Computed values

| crystal | symmetry | theory | result |
|---|---|---|---|
| EuOs2P2 | #139 | DFT-r2SCAN | formation energy -0.79 eV per atom |
| K2CuAuI4 | #42 | r²SCAN+rVV10 | magnetic moment per atom 0.00 μB per atom |